Computed values

| formula | space group | method | result |
|---|---|---|---|
| CdZnHg2STe3 | Amm2 | Stillinger-Weber (force field) | volume of the conventional unit cell 480.4 Å³; number of atoms in the cell 16 |
| LiSc2Ir | Fm-3m | DFT-r2SCAN | unit cell volume (16 atoms) 277.0 Å³ |